First-principles data

1. KGeF₂Cl (space group P2₁/m): optB88-vdW (remark: doubtful) electron band mass 0.63 m₀
2. Hf₃Ta₂NbN₆ (space group P3m1): SevenNet-l3i5 (machine-learned potential) G_H 130.3 GPa, Hill Young's modulus E_H 339.6 GPa, C11 460.0 GPa, C12 192.9 GPa, C13 197.1 GPa, C33 501.0 GPa
3. KAl3SnBiSb3 (space group P3m1), temperature: 300: DFT (r2SCAN) lattice thermal conductivity along the c axis at 300 K (BTE, r2SCAN) 1.08 W/(m·K)
4. Sr₂PtZn₄Ga₃ (space group P4̄m2): DFT (r2SCAN) platinum 5d occupation number per atom 9.3, barycentre of the filled part of the Pt 5d band referenced to the Fermi energy -3.04 eV, zinc 3d occupation number per atom 10, barycentre of the filled part of the Zn 3d band referenced to the Fermi energy -7.43 eV, gallium 4s occupation number per atom 1.6, barycentre of the filled part of the Ga 4s band referenced to the Fermi energy -6.33 eV
5. SnGe₄ (space group I4₁/a), gallium at the tin position (Ga_Sn), 1 out of 6: PET-MAD-S 1.6 (machine-learned potential) substitution energy E_sub -0.39 eV
6. KGaBr6 (space group P1), on the lattice of RbGaBr6: evGW0@r²SCAN calculated electronic band gap 5.52 eV
7. Sr2CaPt4In3 (space group P-4m2): DFT (r2SCAN) unsigned quadrupole coupling constant (QCC) of Ca 2.45 MHz, highest pure quadrupole resonance frequency of calcium 0.525 MHz
8. NaMn5Cl12 (space group C2/m): r²SCAN+U+rVV10 manganese 3d occupation number per atom 5.2, occupied Mn 3d band centre relative to the VBM -3.16 eV, chlorine 3p occupation number per atom 5.6, occupied Cl 3p band centre relative to the VBM -2.62 eV
9. Rb₃OsBr₂F₆ (space group P3̄m1): DFT (r2SCAN) magnetic moment 0.00 Bohr magnetons per atom
10. KTP-type RbSnO(AsO₄): DFT (r2SCAN) formation enthalpy -1.78 eV/atom
11. Ag₂SiTe₃(111̄) surface (space group Cc), Te-terminated, with Te and Si beneath, from the bulk band edges: hybrid DFT (HSE06) VBM depth below vacuum 5.17 eV
12. Sc3GaO (space group Cmcm): DFT (r2SCAN) unsigned quadrupole coupling constant (QCC) of O 0.773 MHz, highest pure quadrupole resonance frequency of oxygen 0.231 MHz
13. Cu₂ZnGeSe₂S₂ (space group Pmn2₁), copper vacancy (V_Cu), in the growth environment that most promotes this defect: r²SCAN with HSE06 band edges formation energy E_f of the defect with charge 0 for a Fermi level at the top of the valence band 0.88 eV, formation energy E_f of the defect with charge -1 for a Fermi level at the top of the valence band 0.94 eV
14. Pd₅Te (space group C2/m): DFT (r2SCAN) CIELAB lightness L* 80, CIE a* 1, b* 6, metric chroma C*_ab 6
15. LuSbCl₆ (space group C2): HSE06+D3 (remark: without LO-TO splitting) maximum zone-center phonon frequency (no LO-TO splitting) 263 cm^-1
16. zinc metagermanate ilmenite: revTPSS electron band mass 0.23 m₀